Formula	Space group	Method	States at the Fermi level [per eV per atom]
CaRh4As2	P4_2/mnm	DFT (r2SCAN)	0.51
Ce5Al	P6/mmm	DFT (r2SCAN)	1.82
Sr6IrCu	C2/m	r2SCAN+rVV10	0.67
YZr2Zn	Immm	DFT (r2SCAN)	0.72
dititanium monoxide	Cmcm	DFT (r2SCAN)	0.34
Y3NiB7	Cmcm	DFT (r2SCAN)	0.34
Ba2PtGa3	Fmmm	DFT (r2SCAN)	0.56
Sc2Cu2Al	P4/mbm	DFT (r2SCAN)	0.73
RuPt8	I4/mmm	DFT (r2SCAN)	0.92
Hf2NiRhCu2Al2	P-4m2	DFT (r2SCAN)	0.54
Ba2Pt8As	Amm2	DFT (r2SCAN)	0.46
GdPt2Ge2	P4/nmm	DFT (r2SCAN)	0.48
Ta10Nb	C2/m	DFT (r2SCAN)	1.24
SrNb5Se8	C2/m	DFT (r2SCAN)	0.25
HfRuAl	Cmcm	DFT (r2SCAN)	0.51
La5RuGe2	Pbam	DFT (r2SCAN)	0.83
La2Cu6P3	P-62m	DFT (r2SCAN)	0.45
Sc4CTe2S	P2/m	DFT (r2SCAN)	0.39
HoCo2Si2	I4/mmm	DFT (r2SCAN)	0.42
YSc2HfRh4	R-3m	DFT (r2SCAN)	0.61
Sr6Ca2Co5Fe3O24	P1	r2SCAN+U	0.11
Sr3Pd2Al2	Pbcm	DFT (r2SCAN)	0.60
SrCu6Si4	P-6m2	DFT (r2SCAN)	0.32
AuSb3	Cmmm	r2SCAN+rVV10	0.46
ScTi2N3	Immm	DFT (r2SCAN)	0.34
Zr3InB	Pm-3m	DFT (r2SCAN)	0.55
ScZr2ZnN	P4/mmm	DFT (r2SCAN)	0.44
AgAu4Ge	Amm2	DFT (r2SCAN)	0.27
La10Sb3Te3	P-62m	r2SCAN+rVV10	0.70
Y4RuGe8	Pmm2	DFT (r2SCAN)	0.50
UCo4Sn	F-43m	DFT (r2SCAN)	1.23
Ca2Ni3ZnSi4	P-4m2	DFT (r2SCAN)	0.43